Calculated properties

Sn3SrSe4 (Pm, No. 6), (1 1 -1) facet / r²SCAN / surface energy per unit area: 0.28 J/m2
Na3KBr4 (Cmmm, No. 65) / HSE / calculated band gap Eg: 5.40 eV
ZnTi3N2 (P6_3/mmc, No. 194) / PET-MAD-S 1.6 (machine-learned potential) / C44: 97.31 GPa / Poisson's ratio from the Hill-averaged bulk and shear moduli: 0.250 / vL (polycrystal): 7.190 km/s / S-wave velocity of the polycrystalline material: 4.154 km/s / Debye temperature derived from elastic moduli: 604.8 K
Ru3Nb2Mg (P4/mmm, No. 123) / GGA-PBEsol / wavenumber of the lowest-lying optical phonon at the Brillouin zone centre (negative if imaginary): 95.52 cm-1
CuNi2Ta (Pmmm, No. 47), cell parameters taken from TaPt2Cu / r²SCAN / wavenumber of the lowest-lying optical phonon at the Brillouin zone centre (negative if imaginary): 63.19 cm-1
SnCdCu2Te3S (Cm, No. 8), hole carriers / HSE06 + SOC / Seebeck coefficient (1e+18 cm⁻³ doping, 900 K): 100 μV K⁻¹ / Seebeck coefficient (1e+19 cm⁻³ doping, 900 K): 413 μV K⁻¹ / Seebeck coefficient (1e+20 cm⁻³ doping, 900 K): 247 μV K⁻¹ / Seebeck coefficient (1e+21 cm⁻³ doping, 900 K): 110 μV K⁻¹
zinc-blende indium phosphide / r2SCAN+rVV10 / average net Bader charge per In atom: 0.97 e / average net Bader charge per P atom: -0.97 e
YPt3 contact to SiGe(110) / r²SCAN / interface energy: -0.46 J/m2
Fe3Pt4Cu (P4/mmm) / r²SCAN / μ0M: 1.15 T / DOS spin polarization at EF: -50 %
Chevrel-phase Mo6SrS8, Sn in dilute solid solution / r²SCAN (remark: it replaces Sr; with a chemical potential of -4.06 eV for the replaced atom) / solution energy E_sol (elemental solute reference): 0.46 eV
Ga9Cu2La3 (Immm, No. 71) / r²SCAN / EFG Vzz (Cu): 0.25 ×10²¹ V/m² / EFG asymmetry parameter η at the Cu site: 0.03 / Cu quadrupolar coupling constant CQ (absolute value): 1.32 MHz / maximum copper nuclear quadrupole resonance (NQR) frequency: 0.658 MHz
NH4CsF2 (Pnma, No. 62) / r²SCAN / G-modulus: 8.3 GPa / elastic modulus: 21.6 GPa / Poisson's ratio (μ): 0.30 / crystallographic density Dx: 3.10 g/cc / K: 17.5 GPa / elastic anisotropy index Aᵁ: 0.18